First-principles data

With r2SCAN, we obtain for MgHgS2 (Cm) a unit cell volume of 387.8 Å³ and a number of formula units Z of 4.
With HSE06, we obtain for stannite Ag2CdSnSe4 a unit cell volume (16 atoms) of 452.3 Å³.
With r2SCAN, we obtain for HoCr6Ge4C (R-3m, #166) a cell volume (hexagonal axes, 36 atoms) of 522.7 Å³.
With LDA, we obtain for AlB2P3 (Cmcm, #63) a unit cell volume of 412.8 Å³ and a number of formula units Z of 4.
Calculations on cubic Li2S with PBEsol yield a cell volume V of 180.9 Å³, a number of atoms in the cell of 12 and a volume per atom of 15.07 Å³.
Calculations on Y5Cu4Al (P4/mmm) with r2SCAN yield a unit cell volume of 213.2 Å³ and a number of atoms in the cell of 10.
Calculations on Cd2ZnTe3 (P3m1) with SevenNet-l3i5+D3(BJ) (machine-learned potential) yield a volume of the conventional unit cell of 195.1 Å³ and a number of formula units Z of 1.
With r2SCAN, we obtain for LaSn3 (Cmcm) a cell volume of 473.3 Å³, a number of atoms in the cell of 16 and a volume per atom of 29.58 Å³.
With r2SCAN+U, we obtain for K6Co2O5 (P4_2/mnm, #136) a unit cell volume of 510.6 Å³ and a number of formula units Z of 2.
Calculations on MnFe2O3 (P-4m2) with r2SCAN+U yield a unit cell volume (Z = 2) of 150.1 Å³.
Calculations on Mg4InAsTe4 (Cmc2_1, #36) with HSE06 yield a volume of the conventional unit cell of 1306 Å³, a number of formula units Z of 4 and a volume per atom of 32.66 Å³.
With PET-OMAD-S+D3(BJ) (machine-learned potential), we obtain for Nb3VO10 (Pm, #6) a unit-cell volume of 186.0 Å³ and a number of formula units Z of 1.
Calculations on In4AlN2As3 (Cm) with MACE-MPA-0 (machine-learned potential) (remark: doubtful) yield a volume of the conventional unit cell of 449.1 Å³ and a number of formula units Z of 2.
With r2SCAN, we obtain for CoAlSi (F-43m, #216) a unit cell volume of 161.9 Å³ and a number of atoms in the cell of 12.
With PET-MAD-S 1.6 (machine-learned potential), we obtain for ZrSnHf2Si4O16 (Immm) a unit cell volume of 484.4 Å³ and a number of formula units Z of 2.
With PBEsol, we obtain for Ca2Pb4Se3S3 (Pmmm) a volume of the conventional unit cell of 315.0 Å³, a number of formula units Z of 1 and a volume per atom of 26.25 Å³.